Computed values

MgHg2Zn3Te6 in Pmm2 / HSE06 / enthalpy of formation: -0.6 eV/atom